Computed values

Compound; Space group; Method; Result
Cr6Al2GaB6; C2/m, no. 12; DFT-PBEsol; "volume of the conventional unit cell 279.1 Å³; number of formula units Z 2"
hexagonal La2O3; -; vdW-DF-C09; "unit cell volume 79.93 Å³; number of formula units Z 1"
GeO2; Cmc2_1, no. 36; BEEF-vdW; conventional cell volume (12 atoms) 142.9 Å³
La2Pd4PtSn3; P-4m2, no. 115; DFT-r2SCAN; unit cell volume (10 atoms) 219.3 Å³